Calculated properties

| crystal | space group | functional | net magnetic moment [μB/formula unit] |
|---|---|---|---|
| Zn2Au2Rh | I4/mmm | r2SCAN | 0.00 |
| Mn2LaGe2 | I4/mmm | r2SCAN+rVV10 | 0.00 |